DFT results

Calculations on ordered Ba0.25Sr0.25Ca0.5Se [P2/m] (at 300 kelvin) with r²SCAN+rVV10 yield a third-order force as a percentage of the second-order force for classical thermal displacements of 18, a four-phonon percentage of the total scattering rate of heat-carrying phonons of 9 and a tunnelling contribution as a percentage of thermal conductivity of 2.
With DFT (r2SCAN), we obtain for V2B3 [Cmcm] (at 300 K) a third-order force as a percentage of the second-order force for classical thermal displacements of 12, a four-phonon percentage of the total scattering rate of heat-carrying phonons of 1 and a tunnelling contribution as a percentage of thermal conductivity of 1.
Calculations on cation-ordered wurtzite Zn3WN4 (at 600 kelvin) with DFT (r2SCAN) yield a third-order force as a percentage of the second-order force for classical thermal displacements of 22, a four-phonon percentage of the total scattering rate of heat-carrying phonons of 17 and a tunnelling contribution as a percentage of thermal conductivity of 2.
Calculations on Ga2 S1 Se1 Te1 [Cc] (at 600 kelvin) with r²SCAN+rVV10 yield a third-order force as a percentage of the second-order force for classical thermal displacements of 26, a four-phonon percentage of the total scattering rate of heat-carrying phonons of 35 and a tunnelling contribution as a percentage of thermal conductivity of 11.
Calculations on O4 Ti2 V1 [Fdd2] (at 300 kelvin) with r²SCAN+U yield a third-order force as a percentage of the second-order force for classical thermal displacements of 17, a four-phonon percentage of the total scattering rate of heat-carrying phonons of 3 and a tunnelling contribution as a percentage of thermal conductivity of 4.
With DFT (r2SCAN), we obtain for Al1 N3 Sr3 [P6_3/m] (at 600 kelvin) a third-order force as a percentage of the second-order force for classical thermal displacements of 24, a four-phonon percentage of the total scattering rate of heat-carrying phonons of 11 and a tunnelling contribution as a percentage of thermal conductivity of 12.
Calculations on Cu1 F2 Mo1 O3 [P2_1/m] (at 300 kelvin) with DFT (r2SCAN) yield a third-order force as a percentage of the second-order force for classical thermal displacements of 15, a four-phonon percentage of the total scattering rate of heat-carrying phonons of 16 and a tunnelling contribution as a percentage of thermal conductivity of 19.
With DFT (r2SCAN), we obtain for double perovskite Ba2ErSbO6 (at 600 kelvin) a third-order force as a percentage of the second-order force for classical thermal displacements of 20, a four-phonon percentage of the total scattering rate of heat-carrying phonons of 27 and a tunnelling contribution as a percentage of thermal conductivity of 16.
Calculations on Ba1 Fe2 O8 P2 [P1] (at 600 kelvin) with r²SCAN+U yield a third-order force as a percentage of the second-order force for classical thermal displacements of 20, a four-phonon percentage of the total scattering rate of heat-carrying phonons of 16 and a tunnelling contribution as a percentage of thermal conductivity of 26.
Calculations on Br1 H2 Tb1 [R-3m] (at 300 kelvin) with r²SCAN+rVV10 yield a third-order force as a percentage of the second-order force for classical thermal displacements of 19, a four-phonon percentage of the total scattering rate of heat-carrying phonons of 6 and a tunnelling contribution as a percentage of thermal conductivity of 1.
With DFT (r2SCAN), we obtain for As1 O4 Zr1 [Cm] (at 300 kelvin) a third-order force as a percentage of the second-order force for classical thermal displacements of 15, a four-phonon percentage of the total scattering rate of heat-carrying phonons of 16 and a tunnelling contribution as a percentage of thermal conductivity of 7.
Calculations on beta-gallium oxide hydroxide (at 300 kelvin) with DFT (r2SCAN) yield a third-order force as a percentage of the second-order force for classical thermal displacements of 16, a four-phonon percentage of the total scattering rate of heat-carrying phonons of 5 and a tunnelling contribution as a percentage of thermal conductivity of 2.
Calculations on BIT (Bi4Ti3O12) [Cc] (at 300 kelvin) with DFT (r2SCAN) yield a third-order force as a percentage of the second-order force for classical thermal displacements of 14, a four-phonon percentage of the total scattering rate of heat-carrying phonons of 20 and a tunnelling contribution as a percentage of thermal conductivity of 73.